Q: What does DFT-r2SCAN give for wurtzite BeO (P63mc) (at 300 K)?
A: The median mean free path of heat-carrying phonons is 100 nm, the thermal-conductivity-weighted median phonon group velocity is 6.7 km s⁻¹ and the median lifetime of heat-carrying phonons is 15 ps.

Task: estimate the r2SCAN+U result for CrP3O9 (P21/c) (at 300 K).
Answer: median mean free path of heat-carrying phonons 11 nm, thermal-conductivity-weighted median phonon group velocity 2.7 km s⁻¹ and median lifetime of heat-carrying phonons 4.0 ps

Q: What does DFT-r2SCAN give for lanthanum disulfide (LaS<sub>2</sub>) (Pnma) (at 300 K)?
A: The median mean free path of heat-carrying phonons is 24 nm, the thermal-conductivity-weighted median phonon group velocity is 2.6 km s⁻¹ and the median lifetime of heat-carrying phonons is 8.9 ps.

Q: What does r2SCAN+U give for CrMnO<sub>3</sub> (P-1) (at 300 K)?
A: The median mean free path of heat-carrying phonons is 77 nm, the thermal-conductivity-weighted median phonon group velocity is 4.0 km s⁻¹ and the median lifetime of heat-carrying phonons is 15 ps.

Task: estimate the DFT-r2SCAN result for InNOZn (Pmc2<sub>1</sub>) (at 300 K).
Answer: median mean free path of heat-carrying phonons 120 nm, thermal-conductivity-weighted median phonon group velocity 2.5 km s⁻¹ and median lifetime of heat-carrying phonons 35 ps

Q: What does DFT-r2SCAN give for La<sub>3</sub>S<sub>6</sub>Sc (Pnnm) (at 300 K)?
A: The median mean free path of heat-carrying phonons is 21 nm, the thermal-conductivity-weighted median phonon group velocity is 2.4 km s⁻¹ and the median lifetime of heat-carrying phonons is 8.3 ps.

Task: estimate the DFT-r2SCAN result for CaIn2O4 (Pnma) (at 300 K).
Answer: median mean free path of heat-carrying phonons 13 nm, thermal-conductivity-weighted median phonon group velocity 3.0 km s⁻¹ and median lifetime of heat-carrying phonons 4.3 ps

Q: What does r2SCAN+rVV10 give for PSe (P2<sub>1</sub>/c) (at 300 K)?
A: The median mean free path of heat-carrying phonons is 11 nm, the thermal-conductivity-weighted median phonon group velocity is 1.3 km s⁻¹ and the median lifetime of heat-carrying phonons is 7.8 ps.

Q: What does r2SCAN+rVV10 give for Nb<sub>2</sub>S<sub>9</sub> (P-1) (at 600 K)?
A: The median mean free path of heat-carrying phonons is 14 nm, the thermal-conductivity-weighted median phonon group velocity is 2.2 km s⁻¹ and the median lifetime of heat-carrying phonons is 6.3 ps.

Task: estimate the DFT-r2SCAN result for CeN<sub>5</sub>Si<sub>3</sub> (P2<sub>1</sub>2<sub>1</sub>2<sub>1</sub>) (at 300 K).
Answer: median mean free path of heat-carrying phonons 130 nm, thermal-conductivity-weighted median phonon group velocity 3.5 km s⁻¹ and median lifetime of heat-carrying phonons 31 ps

Q: What does r2SCAN+U give for GeNiO<sub>6</sub>Pt (P-31c) (at 600 K)?
A: The median mean free path of heat-carrying phonons is 25 nm, the thermal-conductivity-weighted median phonon group velocity is 3.0 km s⁻¹ and the median lifetime of heat-carrying phonons is 8.0 ps.

Task: estimate the DFT-r2SCAN result for Ba2Pd(AsO4)2 (C2/m) (at 300 K).
Answer: median mean free path of heat-carrying phonons 22 nm, thermal-conductivity-weighted median phonon group velocity 2.2 km s⁻¹ and median lifetime of heat-carrying phonons 9.0 ps